| compound | symmetry | case | theory | remark | result |
|---|---|---|---|---|---|
| GaS₄Y₅ | I4/m | - | r²SCAN | - | calculated density 4.82 g/cm^3; energy above the lowest-energy combination of other phases -2 meV/atom; energy of cohesion 5.52 eV/atom; DOS(EF) 0.29 per eV per atom |
| FeRu₄Ta₃ | Pbam | - | r²SCAN | - | largest site-resolved magnetic moment 2.21 μB; spontaneous magnetization 0.00 T; abs(P(EF)) 0.00 %; magnetic energy difference ΔE = E_other − EFM (lowest-energy other order) -23 meV per magnetic atom |
| I₆K₂O₁₈Zr | R-3 | evaluated at temperature T = 300 K | r²SCAN | - | frequency ω at which the normalized cumulative κL of 100 nm grains reaches 50% 44 cm⁻¹; frequency ω at which the normalized cumulative κL of 100 nm grains reaches 90% 253 cm⁻¹ |
| pyrochlore Lu₂O₇Rh₂ | - | - | r²SCAN | - | ε″ (interband, 3 eV) 2.1; ε″ (interband, 5 eV) 5.8 |
| C₁₇H₁₃F₃O₅S | P-1 | external pressure of 2 GPa | rVV10 | - | relative volume variation -9.977 % |
| CaGe2O5 | P-1 | interstitial Ca, in the growth that favours it most | r2SCAN with HSE06 band edges | - | formation energy at the VBM for charge state 0 7.08 eV |
| F₅KS | Cc | - | HSE06 | - | theoretical bandgap 7.24 eV |
| AsCaRh | P-6m2 | - | SevenNet-l3i5 (machine-learned potential) | - | lowest q = 0 optical phonon frequency ν_opt (minus sign if imaginary) 91.53 cm⁻¹ |
| MgCdTe2 | P3m1 | N on Te's site, site 1b at 1/3 2/3 0.12, in the growth that favours it most | r2SCAN+rVV10 with HSE06 band edges | - | formation energy with the Fermi level at midgap 1.87 eV |
| Rh₂Si | Pnma | - | HSE06 | - | magnetization M 0.00 μB per atom |
| Ta(110) deposited on KBr(110) | - | - | r2SCAN+rVV10 | this method failed a lab check: a work of adhesion's change between two substrates | work of separation 0.560 J/m^2; work of adhesion (lesser of the work of separation and twice the metal surface energy) 0.561 J/m^2; wetting angle θ 143 deg |
| ordered CuTe₀.₅Se₁.₅ | Cc | p-type conduction | r2SCAN + spin-orbit coupling | The undoped crystal's own electrons and holes change the coefficient by 10 μV/K or more up to 10¹⁹ per cm³ at 600 K and up to 10²⁰ at 900 K, and the second set's often at heavier doping and lower temperature too. Those values hang on the gap, and on giving electrons and holes the same relaxation time. r2SCAN usually makes a gap too narrow. HSE06 gives these bands a gap of 0.97 eV | thermoelectric power (TEP) at 900 K with doping of 1e+18 per cubic centimetre 4 μV K⁻¹; thermoelectric power (TEP) at 900 K with doping of 1e+19 per cubic centimetre 99 μV K⁻¹; thermoelectric power (TEP) at 900 K with doping of 1e+20 per cubic centimetre 329 μV K⁻¹; thermoelectric power (TEP) at 900 K with doping of 1e+21 per cubic centimetre 177 μV K⁻¹ |